DFT results

We ran r2SCAN+rVV10 on Ag₂HgGeSe₃S (Pmn2₁, no. 31) and found that its density is 6.27 g/cm³, its energy above competing phases is 14 meV/atom and its cohesive energy is 3.03 eV/atom.

When the iron titanium nitride FeTi₅N₆ (C2/m, no. 12) is calculated with DFT-r2SCAN, the states at the Fermi level is 0.39 per eV per atom.

We ran r2SCAN and r2SCAN+rVV10 on the tungsten molybdenum selenide WMo₃Se₈ (P6̄m2, no. 187) and found that its static permittivity is 12.8.

When the point defect Hᵢ in triclinic Ag₂Mo₂O₇ is calculated with r2SCAN with HSE06 band edges (remark: further charges may be stable), the zero phonon line (hole capture at charge 0) is 2.27 eV, the relaxation energy (hole capture at charge 0) is 0.66 eV, the mean phonon energy (hole capture at charge 0) is 76 meV, the classical barrier to nonradiative capture (hole capture at charge 0) is 0.98 eV, the emission peak if radiative (hole capture at charge 0) is 1.61 eV and the emission width at 300 K (hole capture at charge 0) is 0.55 eV.